DFT results

With DFT-r2SCAN, we obtain for the P4PtSi(111) surface in P21/c a surface energy per unit area of 1.2 J/m².
Calculations on the F3OSb(010) surface in P-1 (top layer 2 F, then Sb) with r2SCAN+rVV10 yield a surface energy per unit area of 0.3 J/m².